| compound | space group | theory | result |
|---|---|---|---|
| tetragonal NaLi<sub>3</sub>N<sub>4</sub>H<sub>8</sub> | I-4 | DFT-HSE06 | unit-cell volume 292.2 Å³; number of formula units Z 2; volume per atom 9.130 Å³ |
| orthorhombic AuLi<sub>3</sub>Te<sub>2</sub> | Ibam | DFT-r2SCAN | conventional cell volume (Z = 4) 549.6 Å³ |
| orthorhombic Al<sub>5</sub>As<sub>3</sub>S<sub>3</sub> | Pmm2 | HSE06+D3 | unit cell volume 241.0 Å³; number of formula units Z 1 |
| In6GaP3As4 | R3m | DFT-PBEsol | unit-cell volume (hexagonal axes, Z = 3) 1099 Å³ |